| compound | space group | case | theory | remark | result |
|---|---|---|---|---|---|
| wurtzite-stannite copper cadmium germanium selenide | - | Co substituting for Cu | r²SCAN with HSE06 band edges | - | number of unpaired electrons in the +1 charge state 3; number of unpaired electrons in the 0 charge state 2 |
| silver fluorosulfonate | No. 4 | Ag vacancy, 2a site at (0.21, 0, 0.19) | r²SCAN with HSE06 band edges | further charges may be stable; Its formation energy is below zero at every Fermi level, so either the crystal takes up this defect in bulk, or a competing phase that would limit it isn't listed | number of unpaired electrons in the 0 charge state 1; number of unpaired electrons in the -1 charge state 0.00 |
| Lu<sub>2</sub>O<sub>11</sub>Ti<sub>4</sub> | No. 15 | Ti self-interstitial | r²SCAN with HSE06 band edges | further charges may be stable | number of unpaired electrons in the +4 charge state 0.00; number of unpaired electrons in the +3 charge state 1; number of unpaired electrons in the +2 charge state 0.00; number of unpaired electrons in the -1 charge state 3 |
| Ba<sub>2</sub>CaO<sub>6</sub>Pd<sub>3</sub> | No. 69 | O vacancy, Wyckoff position 32p at (0.19, 0.12, 0.4) | r²SCAN with HSE06 band edges | further charges may be stable | number of unpaired electrons in the 0 charge state 0.00; number of unpaired electrons in the -1 charge state 1; number of unpaired electrons in the -2 charge state 0.00 |
| monoclinic rubidium tantalate | - | C substituting for O, 4i site at (0.12, 0, 0.45) | r²SCAN with HSE06 band edges | - | number of unpaired electrons in the +4 charge state 0.00; number of unpaired electrons in the +3 charge state 1; number of unpaired electrons in the +1 charge state 1; number of unpaired electrons in the 0 charge state 0.00; number of unpaired electrons in the -2 charge state 0.00 |
| YScO3 | P63cm | N on O's site, site 4b at 1/3 2/3 0.25 | r²SCAN with HSE06 band edges | - | number of unpaired electrons in the +3 charge state 0.00; number of unpaired electrons in the +2 charge state 1; number of unpaired electrons in the +1 charge state 0.00; number of unpaired electrons in the 0 charge state 1; number of unpaired electrons in the -1 charge state 0.00 |
| AlNO<sub>2</sub>Zn<sub>2</sub> | No. 36 | Li substituting for Zn | r²SCAN with HSE06 band edges | further charges may be stable | number of unpaired electrons in the 0 charge state 1; number of unpaired electrons in the -1 charge state 0.00 |
| brookite (titanium(IV) oxide) | - | Cl substituting for O, Wyckoff position 8c at (0.18, 0.51, 0.35) | r²SCAN with HSE06 band edges | further charges may be stable | number of unpaired electrons in the +1 charge state 0.00; number of unpaired electrons in the 0 charge state 1 |
| Ba<sub>2</sub>O<sub>6</sub>PtZr | No. 225 | Al substituting for Zr | r²SCAN with HSE06 band edges | further charges may be stable | number of unpaired electrons in the 0 charge state 1; number of unpaired electrons in the -1 charge state 0.00 |
| BaMg(CO3)2 | R-3 | Mg on Ba's site | r²SCAN with HSE06 band edges | further charges may be stable | number of unpaired electrons in the +1 charge state 1; number of unpaired electrons in the 0 charge state 0.00 |
| CdCsH<sub>5</sub>Rb<sub>2</sub> | No. 140 | antisite Rb on the Cd sublattice | r²SCAN with HSE06 band edges | - | number of unpaired electrons in the +3 charge state 0.00; number of unpaired electrons in the +1 charge state 0.00; number of unpaired electrons in the 0 charge state 1; number of unpaired electrons in the -1 charge state 0.00 |
| Ba<sub>2</sub>FO<sub>3</sub>Sc | No. 107 | Ba vacancy, 2a site at (0, 0, 0) | r²SCAN with HSE06 band edges | - | number of unpaired electrons in the +2 charge state 0.00; number of unpaired electrons in the -1 charge state 1; number of unpaired electrons in the -2 charge state 0.00 |
| ordered Mg<sub>0.5</sub>Hg<sub>0.5</sub>O | No. 166 | Cl substituting for O | r²SCAN with HSE06 band edges | further charges may be stable | number of unpaired electrons in the +1 charge state 0.00; number of unpaired electrons in the 0 charge state 1 |
| PX-phase lead(II) titanate | - | Ti self-interstitial | r²SCAN with HSE06 band edges | further charges may be stable | number of unpaired electrons in the +4 charge state 0.00; number of unpaired electrons in the +3 charge state 1; number of unpaired electrons in the +2 charge state 0.00; number of unpaired electrons in the +1 charge state 1 |
| CdPdF6 | R-3 | Cd vacancy | r²SCAN with HSE06 band edges | further charges may be stable | number of unpaired electrons in the 0 charge state 2; number of unpaired electrons in the -1 charge state 1; number of unpaired electrons in the -2 charge state 0.00 |
| GeIrSe | P21 | Ir vacancy, site 2a at 0.28 0.64 0.04 | r²SCAN with HSE06 band edges | - | number of unpaired electrons in the 0 charge state 1; number of unpaired electrons in the -1 charge state 0.00 |